formula; symmetry; functional; result
Pt7BiSb2; I4/mmm; r2SCAN meta-GGA; "avg. Bader vol. (Pt) 19.6 Å³; avg. Bader vol. (Bi) 17.0 Å³; avg. Bader vol. (Sb) 16.5 Å³"
LiBa2Al(CN2)4; P2_12_12_1; r2SCAN meta-GGA; "avg. Bader vol. (Li) 3.3 Å³; avg. Bader vol. (Ba) 25.5 Å³; avg. Bader vol. (Al) 3.9 Å³; avg. Bader vol. (C) 7.0 Å³; avg. Bader vol. (N) 19.4 Å³"
Ca2PtSn; P21/m; r2SCAN meta-GGA; "avg. Bader vol. (Ca) 15.7 Å³; avg. Bader vol. (Pt) 38.3 Å³; avg. Bader vol. (Sn) 39.6 Å³"
C26H22N4O6; P-1; r²SCAN+rVV10; "avg. Bader vol. (C) 9.9 Å³; avg. Bader vol. (H) 4.9 Å³; avg. Bader vol. (O) 15.6 Å³; avg. Bader vol. (N) 14.0 Å³"